| compound | space group | theory | specific heat at constant volume at 298 K [J/g·K] |
|---|---|---|---|
| Nb2Sr3Li6O11 | #51 | DFT (r2SCAN) | 0.635 |